We ran r²SCAN+rVV10 shifted to the HSE06 gap on Ac2TeSe2 in P-3m1 and found that its direct-transition absorption onset at α = 1 × 10⁴ cm⁻¹ is 3.13 eV, its theoretical blueshift of the absorption onset from the bandgap is 0.52 eV, its direct-transition absorption onset at α = 10 × 10⁴ cm⁻¹ is 3.56 eV, its α_dir(589 nm) is 0.00 per μm and its theoretical maximum power conversion efficiency of a 0.5 μm thick solar cell from direct absorption is 2.8 %. We ran r²SCAN+U shifted to the HSE06 gap on LiAgMnCl4 (lithium silver manganese chloride) in Imma and found that its direct-transition absorption onset at α = 1 × 10⁴ cm⁻¹ is 4.73 eV, its theoretical blueshift of the absorption onset from the bandgap is 0.35 eV, its direct-transition absorption onset at α = 10 × 10⁴ cm⁻¹ is 5.53 eV, its α_dir(589 nm) is 0.00 per μm and its theoretical maximum power conversion efficiency of a 0.5 μm thick solar cell from direct absorption is 0.0 %.